{"formula": "As4GeZn2", "sg": "Pnma", "xc": "DFT (r2SCAN)", "electron effective mass me* along the b direction [m_0]": 0.21, "effective mass of electrons along the crystallographic a axis [m_0]": 0.23, "electron mass parallel to the c-axis [m_0]": 0.60}
{"formula": "lithium rubidium sulfate", "sg": "P2_1/c", "xc": "DFT (r2SCAN)", "electron effective mass me* along the b direction [m_0]": 0.57, "effective mass of electrons along the crystallographic a axis [m_0]": 0.57, "electron mass parallel to the c-axis [m_0]": 0.62}
{"formula": "CoMn2O4Si", "sg": "Cm", "xc": "r2SCAN+U", "electron effective mass me* along the b direction [m_0]": 0.71, "electron effective mass along a direction 13° from the reciprocal axis c* [m_0]": 0.92, "me* at 13° from a [m_0]": 1.4}
{"formula": "Cs(H2SeO3)(HSeO3)", "sg": "P1", "xc": "DFT (r2SCAN)", "effective electron mass at 16° to the [1−10] direction [m_0]": 2.2, "effective electron mass at 13° to the [110] direction [m_0]": 2.9, "electron effective mass along a direction 5° from [001] [m_0]": 4.8}
{"formula": "CsLiZn2Cl6", "sg": "C2/c", "xc": "r2SCAN+rVV10", "effective electron mass at 23° to the [10−1] direction [m_0]": 0.48, "effective electron mass at 16° to the [101] direction [m_0]": 0.53, "electron effective mass me* along the b direction [m_0]": 0.59}
{"formula": "Br6NpRbTl", "sg": "P-31c", "xc": "r2SCAN+rVV10", "electron effective mass in the ab plane [m_0]": 12, "electron mass parallel to the c-axis [m_0]": 20}
{"formula": "AlAs2Cs2K", "sg": "Ibam", "xc": "r2SCAN+rVV10", "effective mass of electrons along the crystallographic a axis [m_0]": 0.18, "electron effective mass me* along the b direction [m_0]": 0.24, "electron mass parallel to the c-axis [m_0]": 0.24}
{"formula": "LaNaSe2", "sg": "R-3m", "xc": "r2SCAN+rVV10", "electron effective mass in the ab plane [m_0]": 0.61, "electron mass parallel to the c-axis [m_0]": 0.60}
{"formula": "Cl2NpS2", "sg": "C2/m", "xc": "r2SCAN+rVV10", "effective electron mass at 3° to the [101] direction [m_0]": 5.6, "electron effective mass me* along the b direction [m_0]": 13, "effective electron mass at 2° to the [10−1] direction [m_0]": 28}
{"formula": "Bi2K3PuSe6", "sg": "C2/m", "xc": "r2SCAN+rVV10", "me* at 3° from a [m_0]": 10, "electron effective mass me* along the b direction [m_0]": 27}
{"formula": "orthorhombic cesium molybdate", "xc": "DFT (r2SCAN)", "effective mass of electrons along the crystallographic a axis [m_0]": 3.4, "electron mass parallel to the c-axis [m_0]": 9.6, "electron effective mass me* along the b direction [m_0]": 22}
{"formula": "Ba5Co4MnO14", "sg": "P2_1", "xc": "r2SCAN+U", "electron effective mass me* along the b direction [m_0]": 5.7, "effective mass of electrons along the crystallographic a axis [m_0]": 6.8}
{"formula": "Ca3Fe6O16Sn2", "sg": "Pm", "xc": "r2SCAN+U", "electron effective mass me* along the b direction [m_0]": 0.95}
{"formula": "AgS5Se", "sg": "P-1", "xc": "r2SCAN+rVV10", "effective electron mass at 3° to the [110] direction [m_0]": 0.46, "effective electron mass at 25° to the [1−1−1] direction [m_0]": 3.5, "effective electron mass at 12° to the [101] direction [m_0]": 6.4}
{"formula": "CsFI2Pb", "sg": "P4/mmm", "xc": "r2SCAN+rVV10", "electron effective mass in the ab plane [m_0]": 0.16, "electron mass parallel to the c-axis [m_0]": 3.0}
{"formula": "K2PmSe4Sm", "sg": "P2/m", "xc": "r2SCAN+rVV10", "electron effective mass along a direction 2° from the reciprocal axis c* [m_0]": 0.73, "conduction-band effective mass normal to that direction [m_0]": 0.47}